1. orthorhombic Sc3RuSi3 in Pnma: isotropic Eliashberg theory in r2SCAN T_c from the isotropic Eliashberg equations using r2SCAN with any SOC correction applied 1.1 K
2. orthorhombic MgAu2Al3 in Pmc21: r2SCAN meta-GGA orbital-resolved DOS at E_F for Au 5d (eV⁻¹ per Au atom) 0.064, orbital-resolved DOS at E_F for Al 3p (eV⁻¹ per Al atom) 0.27
3. tetragonal HfNbCu2Si4 in P4mm: r2SCAN meta-GGA bulk elastic modulus 158 GPa
4. orthorhombic CaMgIn in Pnma: r2SCAN meta-GGA bulk elastic modulus 37 GPa
5. hexagonal cadmium oxide (CdO) in P63/mmc, evaluated at temperature T = 300 K: r2SCAN meta-GGA median mean free path of heat-carrying phonons 62 nm, v_median of heat-carrying phonons 2.1 km s⁻¹, median lifetime of the phonons responsible for heat conduction 26 ps
6. Cr2GaSe4 in Fd-3m, neutral Ga-on-Se antisite, 28-atom cell: DFT-LDA density of states within about 0.4 eV of the Fermi energy 0.395 states/eV per atom, spin polarization ratio near the Fermi energy 33.19 %, net spin magnetic moment per cell 27.22 μ_B, largest local spin magnetic moment μ_spin 3.295 μ_B
7. rhombohedral Pt3ZnB in R-3m: r2SCAN meta-GGA 400–700 nm absorption cross section per volume of a sphere in water in the small-particle limit 14 μm²/μm³, 700–1350 nm absorption cross section per volume of a sphere in water in the small-particle limit 4.1 μm²/μm³
8. HoRe2 in P63/mmc: r2SCAN meta-GGA g(E_F) 0.71 per eV per atom
9. B19 WIr, -1.5% equibiaxial strain in (100): HSE06 hybrid DFT lowest zone-center optical phonon frequency (negative if imaginary) 75.56 cm-1
10. Y3NiSn2 in Pnma: PBEsol+DMFT at 600 K with a fixed double counting, paramagnetic paramagnetic DMFT band gap 0.0 eV, DMFT mass enhancement 1.04, Sommerfeld constant per formula unit calculated within DMFT 9.5 mJ/(mol K²), largest DMFT instantaneous on-site magnetic moment (z component) 1.00 μ_B, largest long-lived local moment along one axis in paramagnetic DMFT 0.06 μ_B
11. NbVO4 in C2/m: r2SCAN+U stiffness matrix element C44 42.7 GPa, stiffness matrix element C55 46.6 GPa, stiffness matrix element C66 49.9 GPa, stiffness matrix element C15 -3.6 GPa, stiffness matrix element C25 -2.8 GPa, stiffness matrix element C35 8.6 GPa
12. tetragonal Ti4Fe3Pt in P4/mmm: r2SCAN meta-GGA product of resistivity and electron mean free path along the least favourable axis 12.5 ×10⁻¹⁶ Ω m², degree of spin polarization of the current 71 %
13. rhombohedral Sm6WO12 in R-3: HSE06 hybrid DFT (remark: 4f levels left out) calculated band gap 4.40 eV
14. tetragonal Sc4CoPt3 in I4/mmm: r2SCAN meta-GGA net magnetization 0.11 T, Fermi-level spin polarization 5 %
15. Fe7Si in I4/mmm, (100) surface, 5.9 Å film: DFT (PBEsol) surface formation energy 2.75 J m-2
16. Sc4SnTe4 in C2/m: r2SCAN+rVV10 EFG V_zz (Sn) 2.56 ×10²¹ V/m², EFG asymmetry (Sn) 0.08